Crystal  Symmetry  Theory  Calculated G0W0 band gap without excitonic effects [eV]
Rb4NaGeO3(NH)(NH2)  P-1  G₀W₀@r2SCAN, before the exciton  4.51